Calculated properties

With r2SCAN + spin-orbit coupling, we obtain for tetragonal SrMn2C2 (strontium manganese carbide) (space group I4/mmm) a magnetic anisotropy energy density of 2.23 MJ/m³ and a MCA energy of 0.47 meV per magnetic atom. With r2SCAN + spin-orbit coupling, we obtain for HfTi5Mn4 (space group P4/mmm) a magnetic anisotropy energy density of -1.17 MJ/m³, a MCA energy of -0.27 meV per magnetic atom and a spin-only magnetisation of 0.24 T. With r2SCAN + spin-orbit coupling, we obtain for trigonal MnZnTeO6 (space group P-31c) a magnetic anisotropy energy density of 0.18 MJ/m³ and a MCA energy of 0.11 meV per magnetic atom. With r2SCAN + spin-orbit coupling, we obtain for trigonal InAlIrO6 (indium aluminum iridium oxide) (space group P-31c) a magnetic anisotropy energy density of 16.3 MJ/m³ and a MCA energy of 10 meV per magnetic atom. Calculations on Hf3NbMn4 (space group Pmmm) with r2SCAN + spin-orbit coupling yield a magnetic anisotropy energy density of 2.79 MJ/m³, a MCA energy of 0.58 meV per magnetic atom, a magnetocrystalline anisotropy field μ₀H_A of 13 T, a magnetic hardness parameter κ of 3.56, an upper limit of the energy product of 55 kJ/m³ and a spin-only magnetisation of 0.53 T. Calculations on tetragonal intermetallic Fe2RhPt (space group I4/mmm) with r2SCAN + spin-orbit coupling yield a magnetic anisotropy energy density of -5.08 MJ/m³ and a MCA energy of -0.86 meV per magnetic atom. With r2SCAN + spin-orbit coupling, we obtain for tetragonal intermetallic MnPt4Zn3 (space group I4/mmm) a magnetic anisotropy energy density of 2.07 MJ/m³ and a MCA energy of 1.5 meV per magnetic atom. With r2SCAN + spin-orbit coupling, we obtain for tetragonal intermetallic WFe4Al3 (space group P4/mmm) a magnetic anisotropy energy density of 2.46 MJ/m³ and a MCA energy of 0.39 meV per magnetic atom. With r2SCAN + spin-orbit coupling, we obtain for tetragonal intermetallic ScTaFe2 (space group P4/mmm) a magnetic anisotropy energy density of 2.05 MJ/m³ and a MCA energy of 0.37 meV per magnetic atom. With r2SCAN + spin-orbit coupling, we obtain for Fe2Ni3Pd2 (space group C2/m) a magnetic anisotropy energy density of 0.10 MJ/m³, a MCA energy of 0.011 meV per magnetic atom, a magnetocrystalline anisotropy field μ₀H_A of 0.21 T, a magnetic hardness parameter κ of 0.29, an upper limit of the energy product of 168 kJ/m³ and a spin-only magnetisation of 1.22 T. With r2SCAN + spin-orbit coupling, we obtain for orthorhombic intermetallic Fe3Pt13 (space group Amm2) a magnetic anisotropy energy density of 1.45 MJ/m³, a MCA energy of 0.72 meV per magnetic atom, a magnetocrystalline anisotropy field μ₀H_A of 4.9 T, a magnetic hardness parameter κ of 1.81, an upper limit of the energy product of 111 kJ/m³ and a spin-only magnetisation of 0.75 T. Calculations on cubic FeBiSrBaO6 (space group F-43m) with r2SCAN + spin-orbit coupling yield a magnetic anisotropy energy density of -1.17 MJ/m³ and a MCA energy of -1.0 meV per magnetic atom. Calculations on tetragonal ZrCrP (zirconium chromium phosphide) (space group P4/nmm) with r2SCAN + spin-orbit coupling yield a magnetic anisotropy energy density of 0.36 MJ/m³ and a MCA energy of 0.10 meV per magnetic atom. With r2SCAN + spin-orbit coupling, we obtain for rhombohedral Cr2CAs (space group R-3m) a magnetic anisotropy energy density of -0.66 MJ/m³ and a MCA energy of -0.099 meV per magnetic atom. With r2SCAN + spin-orbit coupling, we obtain for trigonal Rb3CaMn2F9 (rubidium calcium manganese fluoride) (space group P-3m1) a magnetic anisotropy energy density of -0.025 MJ/m³ and a MCA energy of -0.019 meV per magnetic atom. Calculations on YMnF5 (space group C2/c) with r2SCAN + spin-orbit coupling yield a magnetic anisotropy energy density of 0.015 MJ/m³ and a MCA energy of 0.0099 meV per magnetic atom. Calculations on tetragonal Fe6GeSi (space group P4/mmm) with r2SCAN + spin-orbit coupling yield a magnetic anisotropy energy density of 0.031 MJ/m³, a MCA energy of 0.0031 meV per magnetic atom and a spin-only magnetisation of 1.88 T. Calculations on orthorhombic LiFeN (lithium iron nitride) (space group Pnma) with r2SCAN + spin-orbit coupling yield a magnetic anisotropy energy density of 0.53 MJ/m³ and a MCA energy of 0.11 meV per magnetic atom.